DFT results

Crystal; Symmetry; Theory; Result
CrV4Se8; F-43m; r2SCAN; "convex hull distance ΔE_hull 74 meV/atom; E_coh 4.14 eV per atom; DOS at the Fermi level 0.66 per eV per atom; band-structure Sommerfeld coefficient γ_band 20.3 mJ/(mol K²); mass density 5.36 g/cm³"
La2CoCuGe4; Amm2; r2SCAN; "convex hull distance ΔE_hull 0.0 meV/atom; E_coh 4.67 eV per atom; DOS at the Fermi level 0.42 per eV per atom; band-structure Sommerfeld coefficient γ_band 7.84 mJ/(mol K²); mass density 7.28 g/cm³"
Na2Ti2Bi2O; I4/mmm; r2SCAN; "convex hull distance ΔE_hull 0.0 meV/atom; E_coh 3.81 eV per atom; DOS at the Fermi level 0.25 per eV per atom; band-structure Sommerfeld coefficient γ_band 4.13 mJ/(mol K²); mass density 6.40 g/cm³; ΔEf with SOC -1.098 eV per atom"
Zn2In2Bi; P4/mbm; r2SCAN; "convex hull distance ΔE_hull 161 meV/atom; E_coh 1.88 eV per atom; DOS at the Fermi level 0.36 per eV per atom; band-structure Sommerfeld coefficient γ_band 4.20 mJ/(mol K²); mass density 8.11 g/cm³; ΔEf with SOC 0.128 eV per atom"
CuAlAsO; P4/nmm; r2SCAN; "convex hull distance ΔE_hull 416 meV/atom; E_coh 4.37 eV per atom; DOS at the Fermi level 0.18 per eV per atom; band-structure Sommerfeld coefficient γ_band 1.72 mJ/(mol K²); mass density 5.57 g/cm³"
Ba6HgTe3I2; C2/m; r2SCAN+rVV10; "convex hull distance ΔE_hull 23 meV/atom; E_coh 3.73 eV per atom; DOS at the Fermi level 0.37 per eV per atom; band-structure Sommerfeld coefficient γ_band 10.4 mJ/(mol K²); mass density 5.35 g/cm³; ΔEf with SOC -1.689 eV per atom"
Ca2YAl9; R-3m; r2SCAN; "convex hull distance ΔE_hull 33 meV/atom; E_coh 3.69 eV per atom; DOS at the Fermi level 0.46 per eV per atom; band-structure Sommerfeld coefficient γ_band 13.2 mJ/(mol K²); mass density 2.86 g/cm³"
Ca2Zn3Al5; P-4m2; r2SCAN; "convex hull distance ΔE_hull 46 meV/atom; E_coh 2.93 eV per atom; DOS at the Fermi level 0.27 per eV per atom; band-structure Sommerfeld coefficient γ_band 6.5 mJ/(mol K²); mass density 3.48 g/cm³"
La4Mg3Ag; P4/mmm; r2SCAN; "convex hull distance ΔE_hull 10 meV/atom; E_coh 3.12 eV per atom; DOS at the Fermi level 0.83 per eV per atom; band-structure Sommerfeld coefficient γ_band 15.68 mJ/(mol K²); mass density 5.02 g/cm³"
Ti2Co2Ir2ZnIn; P-4m2; r2SCAN; "convex hull distance ΔE_hull 18 meV/atom; E_coh 5.13 eV per atom; DOS at the Fermi level 0.30 per eV per atom; band-structure Sommerfeld coefficient γ_band 5.60 mJ/(mol K²); mass density 11.37 g/cm³; ΔEf with SOC -0.508 eV per atom"
La2PdAl3; R-3m; r2SCAN; "convex hull distance ΔE_hull 22 meV/atom; E_coh 4.46 eV per atom; DOS at the Fermi level 0.52 per eV per atom; band-structure Sommerfeld coefficient γ_band 7.32 mJ/(mol K²); mass density 6.00 g/cm³"
TiPdZn6; Amm2; r2SCAN; "convex hull distance ΔE_hull 80 meV/atom; E_coh 2.43 eV per atom; DOS at the Fermi level 0.33 per eV per atom; band-structure Sommerfeld coefficient γ_band 6.32 mJ/(mol K²); mass density 7.92 g/cm³"
YAgGa; P-6m2; r2SCAN; "convex hull distance ΔE_hull 15 meV/atom; E_coh 3.83 eV per atom; DOS at the Fermi level 0.33 per eV per atom; band-structure Sommerfeld coefficient γ_band 2.37 mJ/(mol K²); mass density 7.00 g/cm³"
YSc2Ir3; P4/mmm; r2SCAN; "convex hull distance ΔE_hull 24 meV/atom; E_coh 6.60 eV per atom; DOS at the Fermi level 0.29 per eV per atom; band-structure Sommerfeld coefficient γ_band 4.08 mJ/(mol K²); mass density 11.85 g/cm³; ΔEf with SOC -0.991 eV per atom"
Nb2PtAl3; P63/mmc; r2SCAN; "convex hull distance ΔE_hull 0.0 meV/atom; E_coh 5.66 eV per atom; DOS at the Fermi level 0.22 per eV per atom; band-structure Sommerfeld coefficient γ_band 3.18 mJ/(mol K²); mass density 8.20 g/cm³; ΔEf with SOC -0.767 eV per atom"
BaZnSi; P-6m2; r2SCAN; "convex hull distance ΔE_hull 0.0 meV/atom; E_coh 3.19 eV per atom; DOS at the Fermi level 0.26 per eV per atom; band-structure Sommerfeld coefficient γ_band 1.83 mJ/(mol K²); mass density 4.78 g/cm³"